Computed values

## Ga1 In3 S4 Te2 [P1, no. 1]
SCAN+rVV10 results
CBM effective mass: 0.21 m0

## F1 In1 [P4/nmm, no. 129]
r²SCAN+rVV10 results
elastic constant C11: 36.6 GPa
elastic constant C12: 28.1 GPa
elastic constant C13: 6.6 GPa
elastic constant C33: 30.8 GPa
elastic constant C44: 24.7 GPa
elastic constant C66: 31.2 GPa

## CoTi(PO4)2 [P1]
r²SCAN+U results
electron effective mass me* at 7° to [111]: 14 m0
electron effective mass me* at 15° to [1−10]: 41 m0
electron effective mass me* at 17° to [01−1]: 49 m0

## As4 Ge1 Se8 [F-43m, no. 216]
r²SCAN+rVV10 and r²SCAN results
remark: signs depend on the cell's orientation
piezoelectric matrix element e14 (stress-charge form): -0.26 C/m²

## Cu1 Ni1 S2 [Cmc2_1, no. 36]
r2SCAN meta-GGA results
Cu 3d PDOS per atom integrated over occupied states: 9.6
barycentre of the filled part of the Cu 3d band referenced to the Fermi energy: -2.44 eV
Ni 3d PDOS per atom integrated over occupied states: 8.6
barycentre of the filled part of the Ni 3d band referenced to the Fermi energy: -2.50 eV
S 3p PDOS per atom integrated over occupied states: 4.7
barycentre of the filled part of the S 3p band referenced to the Fermi energy: -4.14 eV

## La2Pt2O7 [Fd-3m], electrons
r²SCAN + SOC results
remark: The undoped crystal's own electrons and holes change the coefficient by 10 μV/K or more up to 10¹⁸ per cm³ at 900 K, and the second set's often at heavier doping and lower temperature too. Those values hang on the gap, and on giving electrons and holes the same relaxation time. r2SCAN usually makes a gap too narrow. HSE06 gives these bands a gap of 2.43 eV
(PF/τ)_max (300 K): 8.1 ×10¹⁰ W/(m K² s)
(PF/τ)_max (600 K): 21 ×10¹⁰ W/(m K² s)
(PF/τ)_max (900 K): 33 ×10¹⁰ W/(m K² s)

## VCoRhGa [F-43m]
r2SCAN meta-GGA results
electronic density of states at the Fermi level N(EF): 0.13 per eV per atom

## As1 Ca1 H1 O5 Zn1 [P2_12_12_1, no. 19]
r2SCAN meta-GGA results
shortest H–O distance: 0.98 Å
shortest As–O distance: 1.69 Å
shortest Zn–O distance: 1.94 Å
shortest Ca–O distance: 2.31 Å

## m-HfO2, complex formed by Cu at an interstitial site and Sn replacing Hf
HSE06 hybrid DFT results
remark: some electrons of Sn_Hf–Cu_i(-3) may be the host's own; the host may rearrange around Sn_Hf–Cu_i(-3)
transition level (-/3-) above Ev: 5.21 eV
transition level (-/3-) below Ec: 0.47 eV

## In1 Ir1 Y3 [Fmmm, no. 69]
r2SCAN meta-GGA results
calculated density: 7.41 g/cm3

## Ge2 Os2 Th1 [I4/mmm, no. 139]
r2SCAN meta-GGA results
calculated energy gap: 0.0 eV

## Cd0.25Mg0.75SiAs2 [I-42d], random alloy
r2SCAN meta-GGA results
heat of mixing: -0.6 meV per atom
ΔH_mix/[x(1 − x)]: -0.012 eV per shared site
calculated density: 3.96 g/cm3
relative volume deviation from Vegard's law: 0.0 %

## Ca4N2ClI [P-6m2], at 8 GPa
MACE-MPA-0+D3(BJ) (machine-learned potential) results
lowest zone-center optical phonon frequency (negative if imaginary): 83.42 cm⁻¹

## Au5 In1 Sc4 [P4/mmm, no. 123]
r2SCAN meta-GGA results
cell volume per atom: 20 A^3/atom

## Ce1 K3 Np2 Se6 [C2/m, no. 12]
HSE06 hybrid DFT results
calculated energy gap: 1.7 eV

## Ni1 Pb3 Y5 [P6_3/mcm, no. 193]
r2SCAN meta-GGA results
ε2 at 3 eV excluding the intraband (Drude) term: 11
ε2 at 5 eV excluding the intraband (Drude) term: 9.7

## Al2 Tm3 [P4_2/mnm, no. 136], (101) face, terminated by Tm over Al
r2SCAN meta-GGA results
vacuum work function: 3.4 eV

## Cs4Au2BiSb [Amm2]
HSE06 hybrid DFT results
calculated energy gap: 1.6 eV

## Hf4 O1 [Pm-3m, no. 221]
HSE06 hybrid DFT results
cell volume per atom: 18 A^3/atom

## AgZn2GaO4 [I-42m]
r2SCAN meta-GGA results
E_form: -1.4 eV/atom

## F6 Lu1 Rh1 [R-3, no. 148]
r2SCAN meta-GGA results
remark: without LO-TO splitting
highest phonon wavenumber at q = 0 (without LO–TO splitting): 615 cm⁻¹

## Ge1 Hf1 S3 [Pnma, no. 62]
r²SCAN+rVV10 results
distance to the convex hull: 5 meV per atom
energy of cohesion: 5.19 eV/atom
calculated density: 5.02 g/cm3
ΔHf (incl. SOC): -1.196 eV/atom

## Au2Ga2Al [P63/mmc]
r2SCAN meta-GGA results
ε2 at 0.5 eV excluding the intraband (Drude) term: 49
ε2 at 0.75 eV excluding the intraband (Drude) term: 28
ε2 at 1 eV excluding the intraband (Drude) term: 24
ε2 at 1.25 eV excluding the intraband (Drude) term: 20
ε2 at 1.5 eV excluding the intraband (Drude) term: 16
ε2 at 2 eV excluding the intraband (Drude) term: 18

## As1 F6 K2 Li1 [Fm-3m, no. 225]
r2SCAN meta-GGA results
distance to the convex hull: 76 meV per atom
energy of cohesion: 3.86 eV/atom
calculated density: 3.33 g/cm3